Calculated properties

Calculations on LiCaCoF6 (C2/c) with r2SCAN+U yield a net magnetic moment μ of 0.00 μB/atom.
Calculations on bixbyite Y$_2$O$_3$ with DFT-PBEsol yield a direction-averaged hole mass m$_h$ (harmonic mean) of 2.367 m_e.
With r2SCAN+rVV10, we obtain for Na2 O6 Te1 Zr1 (R$\bar{3}$) a median photon energy of the optical transitions of 9.595 eV.
With PET-OMAD-S (machine-learned potential), we obtain for Ba1 O1 (P6$_3$/mmc) (started as wurtzite) a volume of 24.4 A^3/atom.
With r2SCAN+rVV10, we obtain for Ag2 Br2 Hg1 Te1 (Cmc2$_1$) an average Bader volume of Ag of 22.2 Å^3, an average Bader volume of Hg of 26.0 Å^3, an average Bader volume of Te of 33.6 Å^3 and an average Bader volume of Br of 31.8 Å^3.
Calculations on La1 Se2 Tl1 (R$\bar{3}$m) with DFT-PBEsol yield an enthalpy of formation of -1.39 eV/atom.
With r2SCAN with spin–orbit coupling, we obtain for mobile electrons in Ge2 Rh1 Y1 (Immm) (remark: The undoped crystal's own electrons and holes change the coefficient by 10 μV/K or more up to 10²¹ per cm³ at 300 K, up to 10²¹ at 600 K and up to 10²¹ at 900 K, and the second set's often at heavier doping and lower temperature too. Those values hang on the overlap, and on giving electrons and holes the same relaxation time) a max. power factor/τ (T = 300 K) of 0.32 ×10¹⁰ W/(m K² s), a max. power factor/τ (T = 600 K) of 1.0 ×10¹⁰ W/(m K² s) and a max. power factor/τ (T = 900 K) of 1.7 ×10¹⁰ W/(m K² s).
With r2SCAN+U, we obtain for Ca1 Co1 O6 Te1 (C2) a stiffness coefficient c$_{44}$ of 48.3 GPa, a stiffness coefficient c$_{55}$ of 49.4 GPa, a stiffness coefficient c$_{66}$ of 75.2 GPa, a stiffness coefficient c$_{15}$ of 14.1 GPa, a stiffness coefficient c$_{25}$ of -15.1 GPa and a stiffness coefficient c$_{35}$ of 1.7 GPa.
With RPBE, we obtain for B1 PbTe an enthalpy of formation of -0.42 eV/atom. When it is measured, the formation enthalpy is -70.71 kJ/mol.
With HSE06 with spin–orbit coupling, we obtain for Ag1 Ba1 Te3 Y1 (Cmcm) a Seebeck coefficient α at 600 K without doping of 88 uV/K and a Seebeck coefficient α at 900 K without doping of 28 uV/K.
Calculations on Nb1 Ta3 Te8 (R$\bar{3}$m) with hybrid DFT (HSE06) yield a largest unsigned sphere-projected magnetic moment among niobium sites of 0.74 Bohr magnetons and a largest unsigned sphere-projected magnetic moment among tantalum sites of 0.20 Bohr magnetons.
With r2SCAN+U, we obtain for Cd1 Lu7 O24 W4 (P1) an enthalpy of formation of -3.04 eV/atom.
Calculations on As2 Co2 Ta1 (P$\bar{3}$m1) (on the lattice of TaCo2P2) with hybrid DFT (HSE06) yield a DOS within ~0.2 eV of E$_F$ of 0.340 states/eV per atom.
Calculations on Bi$_\text{i}$ in Bi2 O3 (P2$_1$/c) (in the growth that favours it most) with r2SCAN with HSE06 band edges (remark: further charges may be stable) yield a formation energy for E$_F$ in the middle of the band gap of 2.60 eV.
With CHGNet 0.3.0 (machine-learned potential), we obtain for Co4 Mg1 S8 Zn1 (F$\bar{4}$3m) (-1% biaxial strain in the (111) plane) an E(ε) − E(0) of 1.295 meV/atom and a direction-averaged in-plane stress σ$_{ip}$ (positive for tension) of -1.143 GPa.
Calculations on Rb3Pb4F12 (Im-3) with DFT (r2SCAN) yield an absorption cross section per particle volume (C$_{abs}$/V) for a small sphere immersed in water, 400 to 700 nm of 0.44 μm²/μm³ and an absorption cross section per particle volume (C$_{abs}$/V) for a small sphere immersed in water, 700 to 1350 nm of 2.9 μm²/μm³.